First-principles data

According to SG4, CeMgNi (space group P-62m, hexagonal) has a unit cell volume of 177.1 Å³, a number of atoms in the cell of 9 and a volume per atom of 19.68 Å³.